Calculated properties

Fe2V2O7 (C2/c) | DFT (r2SCAN) | unit-cell volume: 578.4 Å³ | number of atoms in the cell: 44 | volume per atom: 13.15 Å³
W2Al (I4/mmm) | DFT (r2SCAN) | unit cell volume: 93.30 Å³ | number of atoms in the cell: 6 | volume per atom: 15.55 Å³
La4Bi2O9 (P1) | DFT (r2SCAN) | unit cell volume (Z = 1): 298.5 Å³
monoclinic IrCoNi₂Si₄ (#6) | PET-OMat-S (machine-learned potential) | unit-cell volume (8 atoms): 101.4 Å³
tetragonal Ti₄CuGa₅ (#83) | DFT (r2SCAN) | cell volume V (10 atoms): 150.7 Å³
hcp Ag (P63/mmc) | GFN1-xTB (tight binding) | cell volume: 37.82 Å³ | number of atoms in the cell: 2
Mg3Zn3S4Te2 (P3m1) | MACE-MPA-0 (machine-learned potential) | unit cell volume (Z = 1): 300.8 Å³ | volume per atom: 25.07 Å³
HgVO3 (P-1) | r²SCAN+rVV10 | cell volume V: 140.3 Å³ | number of formula units Z: 2